half-Heusler RhMnSb, (100) surface plane, terminated by Rh over MnSb by r²SCAN -> workfunction 4.13 eV
LaBiGeO5 (Pbca) by r²SCAN -> atomic volume 15.5 Å³ per atom
rhombohedral MoAgK₂Br₆ (R3̄m, no. 166) by r2SCAN+U+rVV10 -> ⟨q_Bader⟩(K) 0.89 e, ⟨q_Bader⟩(Ag) 0.54 e, ⟨q_Bader⟩(Mo) 1.51 e, ⟨q_Bader⟩(Br) -0.64 e
rhombohedral CAtN (R3m, no. 160) by rVV10 (remark: doubtful) -> CBM effective mass 0.90 m_0